Computed values

## cubic O3RuSr (Pm-3m), neutral O vacancy, in the oxygen-rich limit
r²SCAN results
remark: Another defect let the crystal relax to a form that is 22 meV per atom lower, so the crystal is unstable at 0 K, and these numbers are for the undistorted form
E_f (unrelaxed): 4.17 eV

## brannerite-type CuO6V2 (C2/m), neutral vanadium vacancy, in the vanadium-rich limit
r²SCAN results
E_f (unrelaxed): 16.17 eV
ΔM_tot: 1 μB

## eta-Fe3NNb3 (Fd-3m), neutral Nb vacancy, in the niobium-rich limit
r²SCAN results
E_f (unrelaxed): 3.59 eV
ΔM_tot: -3.7 μB

## Ba3In(BO3)3 (R-3), neutral Ba vacancy, Ba-rich
r²SCAN results
E_f (unrelaxed): 10.41 eV
ΔM_tot: 2 μB